| compound | space group | theory | result |
|---|---|---|---|
| FeNb$_2$Si$_2$ | C2/m | r²SCAN | unit cell volume (20 atoms) 286.0 Å³ |
| hexagonal BaZrSe3 | P63/mmc | r2SCAN+D3 | cell volume V 283.0 Å³; number of atoms in the cell 10 |